Sn on Zn's site in BaZn3Sn4O12 [Im-3] (in the growth that favours it most) was studied in r2SCAN with HSE06 band edges (remark: further charges may be stable), where its midgap formation energy equals -2.31 eV.

Within r2SCAN+rVV10, against HSE06's band edges, Na on Cd's site in Cd4ZnS5 [R3m] (remark: with a trapped carrier that spread in a larger cell) is found to have an acceptor level above the VBM of 0.49 eV and a trap depth of the deepest defect level, relative to the nearest band edge of 0.49 eV.

Li8Bi2Po [Immm] was studied in r2SCAN, where its formation energy equals -0.72 eV per atom.

Tl2VBr5 [Cmcm, No. 63] was studied in r2SCAN+U+rVV10, where its formation energy equals -0.98 eV per atom.

ZrCu2Si2 [I4/mmm] was studied in r2SCAN (remark: −0.56 eV on another face), where its r²SCAN adsorption energy difference ΔE_H − ΔE_CH3 equals -0.96 eV.

Within r2SCAN, RhPt5 [C2/m, No. 12] is found to have a m(Rh) of 1.10 μB.

melt-quenched amorphous Hf0.85Al0.15O1.06N0.57 was studied in r2SCAN (remark: a learned potential made the glass), where its zero-frequency dielectric constant equals 21.639.

Fe4GaAl5 [Pmmm] was studied in r2SCAN (remark: has imaginary modes), where its min. phonon freq. (imag. as negative) equals -39 cm-1 and its high-frequency edge of the phonon DOS equals 419 cm-1.

BaCaMgSbAs [Cmc21, No. 36] was studied in r2SCAN+rVV10 and r2SCAN, where its electron Fröhlich coupling constant equals 0.933, its electron polaron binding energy Ep equals 21 meV, its electron polaron mass equals 0.41 m0, its dimensionless Fröhlich hole–phonon coupling constant equals 1.01, its polaron binding energy Ep (holes) equals 22 meV and its polaron-renormalized hole effective mass equals 0.50 m0.

Na2TiSnCl8 [P2/m, No. 10] was studied in r2SCAN+rVV10, where its electron effective mass along b equals 0.30 m0.

The (0001) surface plane of NaC6 [P6/mmm, No. 191] was studied in r2SCAN, where its E_vac − EF equals 2.91 eV.

Within r2SCAN, Ba7Ir12B12 [R-3m, No. 166] is found to have an unscreened intraband plasma energy of 1.64 eV, a solar absorptance of an opaque sample of 59 %, a luminous transmittance of a 10 nm thick film of 31 % and an average interband contribution to Im(ε) in the 800–2500 nm range of 13.

Within HSE06 with spin–orbit coupling, InAlN (12.5% In)/AlN, coherently strained to (10−10)-oriented AlN (remark: this method failed a lab check: barrier for holes) is found to have a valence band discontinuity ΔEv (positive if higher in In0.125Al0.875N) of 0.238 eV.

zinc tin arsenide [P-4m2, No. 115] was studied in HSE06 with spin–orbit coupling, where its Seebeck coefficient at zero doping and 300 K with 1/τ(E) ∝ DOS(E) equals -708 μV K⁻¹, its Seebeck coefficient at zero doping and 600 K with 1/τ(E) ∝ DOS(E) equals -355 μV K⁻¹ and its Seebeck coefficient at zero doping and 900 K with 1/τ(E) ∝ DOS(E) equals -240 μV K⁻¹.

InGaP2 [P3m1, No. 156] was studied in r2SCAN, where its minimum optical phonon frequency ω_min at the Γ point (imaginary modes negative) equals 65.36 cm-1, its κl,avg (300 K) equals 47.53 W m⁻¹ K⁻¹, its phonon thermal conductivity κph in the plane normal to c at room temperature equals 48.91 W m⁻¹ K⁻¹, its lattice thermal conductivity in the c direction at room temperature equals 44.76 W m⁻¹ K⁻¹ and its average lattice thermal conductivity of the isotopically pure crystal at room temperature equals 48.78 W m⁻¹ K⁻¹.

Within r2SCAN, TiMnAs2 [P-3m1] (remark: metallic, and in good metals electrons carry most of the heat) is found to have a PBEsol Wiedemann-Franz electronic thermal conductivity κel at room temperature of 22 W m⁻¹ K⁻¹, a bulk-to-shear modulus ratio of 1.43, a vl of 5.37 km s⁻¹, a transverse sound velocity of 3.23 km s⁻¹, an average sound speed v_avg of 3.57 km s⁻¹, a Debye temp. of 410 K and a minimum lattice thermal conductivity κ_min of 0.98 W m⁻¹ K⁻¹.